DFT results

At the HSE06 level, Pd5ZnSe (P4/mmm) shows a unit cell volume of 108.9 Å³ and a number of atoms in the cell of 7.

According to r2SCAN, LiCdP (R-3m) has a unit cell volume (hexagonal axes, Z = 6) of 343.9 Å³.

At the r2SCAN level, Ti4MnAu3 (P4/mmm) shows a volume of the conventional unit cell (8 atoms) of 127.7 Å³ and a volume per atom of 15.96 Å³.

At the r2SCAN level, SrYAl4 (F-43m) shows a unit cell volume (24 atoms) of 520.1 Å³.

According to vdW-DF2, In3Al2N4Sb (R3m) has a unit cell volume (hexagonal axes) of 548.8 Å³, a number of formula units Z of 3 and a volume per atom of 18.29 Å³.

According to MACE-MPA-0 (machine-learned potential), SmPd2Ga2 (I4/mmm) (remark: doubtful: it relaxed to a cell whose proportions differ from the given one's by over 8%) has a unit cell volume (Z = 2) of 192.8 Å³ and a volume per atom of 19.28 Å³.

According to PBE, SiGe (P3m1) has a cell volume of 132.6 Å³, a number of formula units Z of 3 and a volume per atom of 22.10 Å³.

According to HSE06, CsGaCdCl6 (P312) has a cell volume of 292.6 Å³ and a number of atoms in the cell of 9.